DFT results

Calculations on Ba3 Hf1 O9 Sn2 (No. 65) with MACE-MPA-0 (machine-learned potential) yield a unit cell volume (Z = 2) of 441.4 Å³.
Calculations on C2 O5 Rh1 (No. 29) with HSE06+D3 yield a unit cell volume of 864.0 Å³ and a number of formula units Z of 8.
Calculations on Ge2 Li1 Mn1 O6 (No. 21) with PBE+U yield a unit cell volume of 304.2 Å³ and a number of formula units Z of 2.
Calculations on Na3Sr2EuBiP2 (Amm2) with r2SCAN+rVV10 yield a unit cell volume of 485.1 Å³ and a number of formula units Z of 2.
Calculations on B26 P3 (No. 2) with r²SCAN yield a unit cell volume (Z = 2) of 482.6 Å³.
With MACE-MPA-0 (machine-learned potential), we obtain for Pd1 Pt1 Si1 (No. 129) a unit cell volume of 91.84 Å³ and a number of formula units Z of 2.
With PBE+D3, we obtain for Al1 Ga1 P2 (No. 156) a unit cell volume of 166.2 Å³ and a number of formula units Z of 2.
With r2SCAN+U, we obtain for Ba2 O6 Ta1 Ti1 (No. 71) a unit cell volume of 271.2 Å³ and a number of atoms in the cell of 20.
Calculations on Ca1 Cl6 Cs1 Sb1 (No. 149) with r²SCAN yield a unit cell volume (9 atoms) of 330.2 Å³ and a volume per atom of 36.69 Å³.
Calculations on Cd1 Hg3 S2 Te2 (No. 160) with DFT-LDA yield a unit cell volume (hexagonal axes) of 694.1 Å³, a number of formula units Z of 3 and a volume per atom of 28.92 Å³.
With GGA-PBEsol, we obtain for Hf1 Mo1 Pb1 Ta1 (No. 12) a unit cell volume (Z = 4) of 332.0 Å³.
With r²SCAN, we obtain for Ga1 N3 Sc1 Y1 (No. 156) a unit cell volume of 70.56 Å³, a number of atoms in the cell of 6 and a volume per atom of 11.76 Å³.
With PET-OMAD-S (machine-learned potential), we obtain for AgGaS2 (Pmn21) a unit cell volume of 170.1 Å³ and a number of atoms in the cell of 8.
Calculations on SrAg2Te2 (P-3m1) with HISS yield a unit cell volume of 148.0 Å³, a number of formula units Z of 1 and a volume per atom of 29.61 Å³.
Calculations on CsCl-type YZn with AM05 yield a unit cell volume (Z = 1) of 43.78 Å³ and a volume per atom of 21.89 Å³.
Calculations on FeSi-type RuSi (P213) with GAM yield a unit cell volume (8 atoms) of 99.34 Å³ and a volume per atom of 12.42 Å³.